crystal  space group  method  result
monoclinic C12H14N2O2S4  P21/c  r2SCAN+rVV10  effective electron mass in the c direction 0.87 m_0; m_e*[010] 4.0 m_0
trigonal lead manganese oxide (PbMn2O6)  P-31m  r2SCAN+U  in-plane electron effective mass m*_ab 1.0 m_0; effective electron mass in the c direction 0.62 m_0
triclinic V2MnTeO7  P-1  r2SCAN+U  electron effective mass along [100] 5.6 m_0; electron effective mass at 6° from c* 29 m_0
orthorhombic potassium sodium gallium antimonide (K2NaGaSb2)  Ibam  r2SCAN+rVV10  electron effective mass along [100] 0.55 m_0; m_e*[010] 0.91 m_0; effective electron mass in the c direction 2.0 m_0
orthorhombic manganese chromium niobium oxide (MnCr2NbO8)  Cmmm  r2SCAN+U  effective electron mass in the c direction 0.85 m_0; m_e*[010] 48 m_0
trigonal barium tin vanadium oxide (BaSnV2O8)  P-3  DFT (r2SCAN)  in-plane electron effective mass m*_ab 3.0 m_0; effective electron mass in the c direction 7.9 m_0
hexagonal barium iron oxide (BaFe4O7)  P63/m  r2SCAN+U  in-plane electron effective mass m*_ab 3.3 m_0; effective electron mass in the c direction 41 m_0
monoclinic SrK2I2Br2  C2/m  r2SCAN+rVV10  m_e*[010] 0.39 m_0; electron effective mass along [100] 0.63 m_0; out-of-plane (⊥ ab) electron effective mass m* 1.9 m_0
triclinic HfTe4Cl6  P-1  r2SCAN+rVV10  effective mass of electrons at an angle of 3° to [1−11] 0.80 m_0; effective mass of electrons at an angle of 16° to [11−1] 1.4 m_0; effective mass of electrons at an angle of 15° to [011] 6.6 m_0
Ba2LaZnSe5  Cmc21  r2SCAN+rVV10  m_e*[010] 5.8 m_0; effective electron mass in the c direction 8.3 m_0; electron effective mass along [100] 15 m_0
SrRhAtO6  P312  DFT (r2SCAN)  in-plane electron effective mass m*_ab 4.0 m_0; effective electron mass in the c direction 1.3 m_0
orthorhombic C8H5FeNO2  P212121  r2SCAN+rVV10  effective electron mass in the c direction 4.5 m_0; m_e*[010] 7.2 m_0; electron effective mass along [100] 11 m_0
hexagonal Cs3B6H12Se4Br  P63mc  DFT (r2SCAN)  in-plane electron effective mass m*_ab 2.0 m_0; effective electron mass in the c direction 2.4 m_0
monoclinic BiCaO2Br  P21/m  DFT (r2SCAN)  m_e*[010] 0.57 m_0; effective mass of electrons at an angle of 4° to [10−1] 0.86 m_0; effective mass of electrons at an angle of 5° to [101] 8.1 m_0
rhombohedral cesium titanium tungsten oxide (Cs2TiW3O12)  R-3m  DFT (r2SCAN)  in-plane electron effective mass m*_ab 0.94 m_0; effective electron mass in the c direction 6.9 m_0
CsK2F3  P-3m1  DFT (r2SCAN)  in-plane electron effective mass m*_ab 0.46 m_0; effective electron mass in the c direction 0.65 m_0
monoclinic potassium thallium silver bromide (KTlAgBr6)  C2  r2SCAN+rVV10  m_e*[010] 2.1 m_0; m_e* (2° from [001]) 12 m_0; electron effective mass at 2° from the normal to the bc plane 43 m_0
Rb2AuTaS4  Fddd  r2SCAN+rVV10  m_e*[010] 1.1 m_0; electron effective mass along [100] 1.6 m_0; effective electron mass in the c direction 2.2 m_0
triclinic lithium nickel borate (LiNiBO3)  P-1  r2SCAN+U  electron effective mass m_e* (3° off the b-axis) 5.5 m_0; effective mass of electrons at an angle of 29° to [10−1] 41 m_0
triclinic barium platinum oxide (Ba4Pt3O9)  P1  DFT (r2SCAN)  electron effective mass at 24° from the normal to the bc plane 1.4 m_0; conduction-band effective mass 16° off the ac-plane normal 4.6 m_0; effective mass of electrons at an angle of 19° to [111] 6.1 m_0
triclinic C8H18N2O12Se2V2  P-1  r2SCAN+U+rVV10  electron effective mass at 7° from c* 14 m_0
NH4NiWSe4  P1  r2SCAN+rVV10  effective mass of electrons at an angle of 15° to [110] 1.8 m_0; effective mass of electrons at an angle of 6° to [1−10] 5.0 m_0; electron effective mass at 3° from c* 26 m_0
tetragonal rubidium potassium zinc fluoride (RbKZnF4)  I4mm  DFT (r2SCAN)  in-plane electron effective mass m*_ab 0.51 m_0; effective electron mass in the c direction 0.53 m_0
rhombohedral rubidium thallium mercury chloride (Rb3Tl3HgCl8)  R-3m  r2SCAN+rVV10  in-plane electron effective mass m*_ab 1.3 m_0; effective electron mass in the c direction 1.8 m_0
orthorhombic aluminum sulfide (Al2S3)  Fddd  DFT (r2SCAN)  electron effective mass along [100] 0.45 m_0; m_e*[010] 0.45 m_0; effective electron mass in the c direction 1.1 m_0
orthorhombic calcium iron nitride (Ca3Fe2N4)  Imm2  DFT (r2SCAN)  effective electron mass in the c direction 0.91 m_0; m_e*[010] 2.6 m_0; electron effective mass along [100] 6.9 m_0
orthorhombic Li2VO6P  Pna21  DFT (r2SCAN)  effective electron mass in the c direction 7.1 m_0; m_e*[010] 7.6 m_0; electron effective mass along [100] 39 m_0
orthorhombic rubidium palladium gold oxide (Rb2PdAuO4)  Amm2  DFT (r2SCAN)  electron effective mass along [100] 2.1 m_0; m_e*[010] 29 m_0
Tl2BiP2S7  C2/c  r2SCAN+rVV10  m_e*[010] 0.86 m_0; electron effective mass at 5° from the normal to the bc plane 1.6 m_0; m_e* (5° from [001]) 3.0 m_0
monoclinic LiVO8I2  P21/c  DFT (r2SCAN)  effective mass of electrons at an angle of 21° to [101] 1.7 m_0; electron effective mass along [10−1] 7.0 m_0; m_e*[010] 20 m_0
triclinic C22H12S2  P1  r2SCAN+rVV10  conduction-band effective mass 3° off the ac-plane normal 2.6 m_0; electron effective mass at 4° from the normal to the bc plane 6.7 m_0; m_e* (2° from [001]) 13 m_0
rhombohedral thallium bismuth fluoride (Tl5BiF8)  R-3m  DFT (r2SCAN)  in-plane electron effective mass m*_ab 1.2 m_0; effective electron mass in the c direction 1.3 m_0